Computed values

When CsNaLaF5 in C2/c, monoclinic is calculated with DFT-r2SCAN, the distance to the next valence band is 0.00 eV. We ran DFT-r2SCAN on Na2(SH)Br in P21/m, monoclinic and found that its distance to the next valence band is 0.22 eV. When Ba4GeN4 in P-1, triclinic is calculated with DFT-r2SCAN, the distance to the next valence band is 0.02 eV. When ordered Cs0.5Rb0.5ZnSb in P-3m1, trigonal is calculated with r²SCAN+rVV10, the distance to the next valence band is 0.00 eV. When Ac2SbH3 in C2/m, monoclinic is calculated with DFT-r2SCAN, the distance to the next valence band is 0.01 eV. We ran r²SCAN+rVV10 on AgSn2BrCl4 in C2/m, monoclinic and found that its distance to the next valence band is 0.30 eV. When Rb2UO2S2 in C2/m is calculated with r²SCAN+rVV10, the distance to the next valence band is 0.06 eV. When NaNS2O4F2 in P21/c, monoclinic is calculated with DFT-r2SCAN, the distance to the next valence band is 0.00 eV. When Zr2TiO6 in P42/mnm, tetragonal is calculated with DFT-r2SCAN, the distance to the next valence band is 0.26 eV. We ran r²SCAN+rVV10 on C8H26O4Pt2 in P-1, triclinic and found that its distance to the next valence band is 0.05 eV. When CaTe2O5 in Pbcn is calculated with DFT-r2SCAN, the distance to the next valence band is 0.00 eV. We ran r²SCAN+rVV10 on BaInAs in P3m1, trigonal and found that its distance to the next valence band is 1.33 eV.